| Crystal | Symmetry | System | Method | Remark | Result |
|---|---|---|---|---|---|
| beta-Ga<sub>2</sub>O<sub>3</sub> | #12 | defect pair of a substitutional iron impurity at the gallium site and a substitutional calcium impurity at the gallium site (Fe<sub>Ga</sub>–Ca<sub>Ga</sub>) | HSE06 | - | net spin moment (charge +1) 3 μB; net spin moment (charge 0) 4 μB; net spin moment (charge -1) 5 μB |
| monoclinic HfO<sub>2</sub> | - | defect pair of a substitutional silicon impurity at the hafnium site and a substitutional lutetium impurity at the hafnium site (Si<sub>Hf</sub>–Lu<sub>Hf</sub>) | HSE06 | some electrons of Lu_Hf–Si_Hf(-3) may be the host's own | net spin moment (charge -3) 0 μB |